DFT results

1. Sc₃IrO (Cmcm): r2SCAN mean Bader atomic volume of scandium 11.5 Å3, mean Bader atomic volume of iridium 32.5 Å3, mean Bader atomic volume of oxygen 12.9 Å3
2. PdAg₂Zn₃ (Cmmm): r2SCAN partial DOS of Pd 4d states at EF per eV and Pd atom 0.18, partial DOS of Ag 4d states at EF per eV and Ag atom 0.039, partial DOS of Zn 3d states at EF per eV and Zn atom 0.005